## barium orthotitanate (Fmm2)
r²SCAN results
cell volume V (Z = 4): 430.6 Å³